Ca3Zn4Ga2 (space group No. 12) | r²SCAN | colour CIELAB (L*) 82 | colour CIELAB (a*) 0.00 | colour CIELAB (b*) 3 | colour CIELAB (C*) 3
TaNb2VN (space group P4/mmm) | r²SCAN | colour CIELAB (L*) 80 | colour CIELAB (a*) 0.00 | colour CIELAB (b*) 6 | colour CIELAB (C*) 6
NiGaAl (space group No. 62) | r²SCAN | colour CIELAB (L*) 74 | colour CIELAB (a*) 2 | colour CIELAB (b*) 6 | colour CIELAB (C*) 6
BaAu4Ge2 (space group No. 12) | r²SCAN | colour CIELAB (L*) 79 | colour CIELAB (a*) -2 | colour CIELAB (b*) 5 | colour CIELAB (C*) 5
Sr2IrCu3Sn4 (space group No. 115) | r²SCAN | colour CIELAB (L*) 77 | colour CIELAB (a*) 7 | colour CIELAB (b*) 9 | colour CIELAB (C*) 11
Ti4NiRu (space group P4/mmm) | r²SCAN | colour CIELAB (L*) 80 | colour CIELAB (a*) -2 | colour CIELAB (b*) 2 | colour CIELAB (C*) 3
Mg5Bi2 (space group No. 15) | r2SCAN+rVV10 | colour CIELAB (L*) 84 | colour CIELAB (a*) 2 | colour CIELAB (b*) -2 | colour CIELAB (C*) 3
orthorhombic palladium monogermanide | r²SCAN | colour CIELAB (L*) 79 | colour CIELAB (a*) -2 | colour CIELAB (b*) 1 | colour CIELAB (C*) 2
Sr2NiAuP2 (space group No. 187) | r²SCAN | colour CIELAB (L*) 68 | colour CIELAB (a*) -7 | colour CIELAB (b*) 9 | colour CIELAB (C*) 11
Ni3Pd2In8 (space group No. 65) | r²SCAN | colour CIELAB (L*) 77 | colour CIELAB (a*) 0.00 | colour CIELAB (b*) -6 | colour CIELAB (C*) 6
Ac2HgO2 (space group No. 139) | r2SCAN+rVV10 | colour CIELAB (L*) 44 | colour CIELAB (a*) 17 | colour CIELAB (b*) -10 | colour CIELAB (C*) 20
Ba3Ga2 (space group No. 15) | r²SCAN | colour CIELAB (L*) 75 | colour CIELAB (a*) 0.00 | colour CIELAB (b*) 4 | colour CIELAB (C*) 4
Ti2TaMo3 (space group No. 65) | r²SCAN | colour CIELAB (L*) 77 | colour CIELAB (a*) 1 | colour CIELAB (b*) -1 | colour CIELAB (C*) 2
iron monoaluminide (space group No. 123) | r²SCAN | colour CIELAB (L*) 74 | colour CIELAB (a*) -2 | colour CIELAB (b*) 2 | colour CIELAB (C*) 2
HfPd5Sn (space group No. 123) | r²SCAN | colour CIELAB (L*) 83 | colour CIELAB (a*) -1 | colour CIELAB (b*) 3 | colour CIELAB (C*) 3
IrPt2Sn4 (space group R-3m) | r²SCAN | colour CIELAB (L*) 75 | colour CIELAB (a*) 2 | colour CIELAB (b*) -5 | colour CIELAB (C*) 5
Sr2Sn3 (space group No. 127) | r²SCAN | colour CIELAB (L*) 79 | colour CIELAB (a*) -2 | colour CIELAB (b*) 12 | colour CIELAB (C*) 12
ScHf2Zr7 (space group No. 71) | r²SCAN | colour CIELAB (L*) 80 | colour CIELAB (a*) 1 | colour CIELAB (b*) 2 | colour CIELAB (C*) 2
Pd5Cu2Zn2 (space group Cm) | r²SCAN | colour CIELAB (L*) 82 | colour CIELAB (a*) 0.00 | colour CIELAB (b*) 5 | colour CIELAB (C*) 5
ordered BaGe1.5Si0.5 (space group No. 69) | r²SCAN | colour CIELAB (L*) 71 | colour CIELAB (a*) -1 | colour CIELAB (b*) 1 | colour CIELAB (C*) 1
La6P5Se (space group No. 12) | r2SCAN+rVV10 | colour CIELAB (L*) 62 | colour CIELAB (a*) 1 | colour CIELAB (b*) 3 | colour CIELAB (C*) 3
ZrNbAl2 (space group No. 123) | r²SCAN | colour CIELAB (L*) 74 | colour CIELAB (a*) 4 | colour CIELAB (b*) -1 | colour CIELAB (C*) 4
PtHg4 (space group Im-3m) | r²SCAN | colour CIELAB (L*) 83 | colour CIELAB (a*) -3 | colour CIELAB (b*) 11 | colour CIELAB (C*) 12
Zr5Ru6Zn (space group No. 71) | r²SCAN | colour CIELAB (L*) 75 | colour CIELAB (a*) 2 | colour CIELAB (b*) -2 | colour CIELAB (C*) 3